ErAs (erbium monoarsenide) (Fm-3m) by r²SCAN => unscreened plasma energy of free electrons 2.03 eV, lowest plasmon 11.52 eV, sunlight absorbed by an opaque piece 63 %, daylight through a 10 nm film 40 %, mean interband ε2 from 800 to 2500 nm 5.8
HgxMg1−xTe (x = 0.486) (F-43m), random solid solution by r2SCAN+rVV10 => mean nearest neighbour distances (Hg–Te) 2.83 Å, mean nearest neighbour distances (Mg–Te) 2.78 Å
TeP2O6ClF (P3) by HLE16 => hole mass (harmonic mean over directions) 2.927 m_e
RbAgF2 (R-3m) by PET-MAD-S 1.6 (machine-learned potential) (remark: without LO-TO splitting) => highest zone-center phonon frequency 487 cm⁻¹
Mg2SnGe2O8 (C2/m) by GGA-PBEsol => hole mass (harmonic mean over directions) 2.861 m_e, shear modulus (Hill average) 48.81 GPa, Young's modulus (Hill average) 131.8 GPa, highest zone-centre vibration of the computed cell 677.1 cm⁻¹, Poisson's ratio (Hill average) 0.350, longitudinal speed of sound in a polycrystal 6.432 km/s
Pt3Cu2Au (Fddd) by r²SCAN => unscreened plasma energy of free electrons 3.59 eV, least unscreened plasma energy over polarisations 3.36 eV, plasmonic quality −ε1/ε2 at 633 nm 0.62, sunlight absorbed by an opaque piece 30 %, daylight through a 10 nm film 21 %, width of hyperbolic range 0.00 eV
pyrite-type PdN2 (Pa-3), at 600 K by r²SCAN => frequency below which heat is carried (50%) 90 cm-1, frequency below which heat is carried (90%) 135 cm-1
CsLiSO4 (lithium caesium sulphate) (Pnma), nitrogen substituting for oxygen (NO), 4c site at fractional coordinates (0.27, 0.25, 0.73), growth optimized for forming this defect by r2SCAN with HSE06 band edges (remark: The perfect crystal gains by a distortion that a defect or a carrier set off in another calculation, so it is probably unstable at 0 K, and these numbers are for the undistorted form) => formation energy with Fermi level in mid gap 3.07 eV
Ca2GaRhO5 (Cmc2_1) by r²SCAN => volume 11.7 Å³ per atom
SrCaHf2O6 (Imm2) by r²SCAN => electron density of states mass 0.79 m_e, effective density of conduction states at 300 K 1.8e+19 per cm³, distance to the next conduction band 0.25 eV, hole mass 1.7 m_e, hole density of states mass 2.1 m_e, effective density of valence states at 300 K 7.4e+19 per cm³
X1-lanthanum monosilicate by r²SCAN => vibrational free energy (50 K) 70 meV/atom, vibrational free energy (100 K) 68 meV/atom, vibrational free energy (200 K) 58 meV/atom, vibrational free energy (298 K) 40 meV/atom, vibrational free energy (600 K) -50 meV/atom, vibrational free energy (1000 K) -224 meV/atom
Nb8FeS9 (R3m), dopants far apart by GGA-PBEsol (remark: doubtful: the cells may be in different spin or electronic states, so their differences needn't come from the stated change) => interaction energy of the pair (negative for attraction) 0.494 eV
HfTaMnRu (P4mm) by r²SCAN => states at Fermi level with spin-orbit coupling 0.17 per eV per atom, cohesive energy with spin-orbit coupling 6.14 eV/atom
SnSe(100) (Pnma) with a WC(10-10) (P-6m2) overlayer by r2SCAN+rVV10 (remark: this method failed a lab check: work of separation) => work of separation 0.771 J/m²
Pd(111) (Fm-3m)/Al2O3(0001) (R-3c) by r2SCAN+rVV10 with HSE06 band edges (remark: this method failed a lab check: a barrier's change between two metals on one substrate) => electron barrier 5.30 eV, hole barrier 2.89 eV
Au5Zn7 (C2/m) by r²SCAN => electrons per atom (filled shells, Au 5d) 9.8, band centre from the Fermi level (filled shells, Au 5d) -5.15 eV, electrons per atom (filled shells, Zn 3d) 10, band centre from the Fermi level (filled shells, Zn 3d) -7.73 eV